cubic NaBa$_{4}$B$_{3}$N$_{6}$ (space group #229) was studied in r2SCAN, where its formation energy equals -1.18 eV/atom.
Within r2SCAN, YNiRuGa2 (space group I-4m2) is found to have a wavelength (dip in reflectance) of 410 nm and a reflectance (dip in reflectance) of 39 %.
Ag3SbS4 (space group Pmn21) was studied in HSE06, where its computed band gap equals 1.19 eV.
a film of orthorhombic Rh$_{2}$O$_{3}$(001) on cubic MgTe$_{2}$(110) was studied in r2SCAN+rVV10 with HSE06 band edges, where its valence offset (film less substrate) equals -0.963 eV and its conduction offset (film less substrate) equals -0.143 eV.
monoclinic Bi$_{2}$Ga$_{4}$S$_{9}$ (space group #11) was studied in r2SCAN+rVV10, where its shear modulus equals 21 GPa and its Young's modulus equals 54 GPa.
Within r2SCAN, monoclinic W$_{4}$S$_{6}$TeSe (space group #6) is found to have a hole mass (harmonic mean over directions) of 0.781 m_e.
Within r2SCAN, the 119Sn Mössbauer spectrum of Ni2PtSn (space group Fm-3m) is found to have an isomer shift against CaSnO3 or SnO2 (Sn) of 1.33 mm/s and a quadrupole splitting (Sn) of 0.00 mm/s.
LiBa3Pb3 (space group C2/m) was studied in r2SCAN+rVV10, where its elongation of the equilibrium shape equals 1.15, its flatness of the equilibrium shape equals 1.106, its share of the equilibrium shape on its main form of face equals 28 %, its mean surface energy of the equilibrium shape equals 0.57 J/m², its formation energy of a 5 nm particle equals -0.530 eV per atom and its sphericity of the equilibrium shape equals 0.92.